{"compound": "tetragonal PdCd", "space_group": "P4/mmm, no. 123", "method": "r2SCAN meta-GGA", "average Bader charge of Pd [e]": -0.40, "average Bader charge of Cd [e]": 0.40}
{"compound": "double perovskite NaGdMgWO6", "method": "r2SCAN meta-GGA", "Na phonon band center [1/cm]": 184, "Gd phonon band center [1/cm]": 134, "Mg phonon band center [1/cm]": 331, "W phonon band center [1/cm]": 197, "O phonon band center [1/cm]": 446}
{"compound": "β-Bi2O3", "system": "N on the O site (NO), 4d position, fractional coordinates 0, 0.5, 0.4", "method": "HSE06 hybrid DFT", "trap level Et − Ev (3+/2+) [eV]": 0.62, "trap depth Ec − Et (3+/2+) [eV]": 2.06}
{"compound": "monoclinic Ta2PtTe6", "space_group": "C2/m, no. 12", "method": "r2SCAN+rVV10", "distance between the nearest platinum and tellurium atoms [angstrom]": 2.62, "distance between the nearest tantalum and tellurium atoms [angstrom]": 2.80}
{"compound": "tetragonal CdHg3Te4", "space_group": "I-42m, no. 121", "system": "+2% biaxial (100) strain at constant perpendicular cell length", "method": "r2SCAN+rVV10", "calculated electronic band gap [eV]": 0.0}
{"compound": "LiCa3SbO6", "space_group": "R-3c", "method": "r2SCAN meta-GGA", "remark": "without LO-TO splitting", "ω_max(Γ) [1/cm]": 716}
{"compound": "Ge3Te4", "space_group": "R-3m", "method": "r2SCAN meta-GGA", "atomic volume [Å³ per atom]": 28}
{"compound": "monoclinic Cd2Sn2Sb3P", "space_group": "C2, no. 5", "system": "(110) facet, Cd-terminated, with Sb beneath and, on the other side, Sb-terminated, with Sn beneath", "method": "r2SCAN+rVV10", "average surface formation energy [J/m^2]": 0.61, "tensile surface stress averaged over both faces and all in-plane directions [N/m]": 0.4}
{"compound": "monoclinic Y2Ta3Ge4", "space_group": "P2_1/c, no. 14", "method": "r2SCAN meta-GGA", "atomic volume [Å³ per atom]": 19}
{"compound": "orthorhombic La3SbS6", "space_group": "Cmc2_1, no. 36", "system": "Te on the Sb site (TeSb), optimal growth conditions for forming the defect", "method": "r2SCAN+rVV10 with HSE06 band edges", "defect formation energy at mid-gap [eV]": 0.55}
{"compound": "orthorhombic CaZn2Al4", "space_group": "Cmmm, no. 65", "method": "r2SCAN meta-GGA", "absolute value of the nuclear quadrupole coupling constant of zinc [MHz]": 5.19, "highest pure quadrupole resonance frequency of zinc [MHz]": 1.51}
{"compound": "orthorhombic ScIn2N3", "space_group": "Immm, no. 71", "method": "r2SCAN meta-GGA", "formation energy per atom [eV atom⁻¹]": -0.6}
{"compound": "zircon-type ScVO4", "system": "N on the O site (N_O)", "method": "r2SCAN with HSE06 band edges", "remark": "further charges may be stable", "0–0 transition energy for electron capture starting from charge state 0 [eV]": 2.18, "lattice relaxation energy for electron capture by the 0 charge state [eV]": 0.84, "average phonon energy for electron capture in charge state 0 [meV]": 75, "emission peak energy for radiative electron capture in charge state 0 [eV]": 1.34}
{"compound": "C12H14N2NiO4", "space_group": "C2/c", "system": "(10-1) surface, ending in half a plane of H over 0.5 H (out of C2H), half a plane of H, half a plane of N, half a plane of C, half a plane of CH, half a plane of H, half a plane of H, H, H, half a plane of CH, half a plane of C, half a plane of N, half a plane of H, C2H0.5 (out of C2H), O, half a plane of H and O, from the bulk band edges", "method": "r2SCAN+rVV10", "VBM depth below vacuum [eV]": 5.5}
{"compound": "triclinic SrAg2GeSeS3", "space_group": "P1, no. 1", "method": "r2SCAN meta-GGA", "maximum longitudinal piezoelectric stress coefficient [C/m2]": 0.40, "maximum d33 over all directions [pC/N]": 11.7, "highest piezoelectric d constant for shear deformation [pC/N]": 20.6, "magnitude of the hydrostatic piezoelectric coefficient dh [pC/N]": 2.8, "maximum longitudinal piezoelectric voltage coefficient [mV m/N]": 78.6, "maximum thickness-mode electromechanical coupling coefficient k_t² [%]": 1.6}
{"compound": "melt-quenched amorphous aluminum lanthanum hafnium oxide (La/(Al+La+Hf) = 0.32, Hf/(Al+La+Hf) = 0.3)", "method": "r2SCAN meta-GGA", "remark": "a learned potential made the glass", "zero-frequency dielectric constant": 16.909}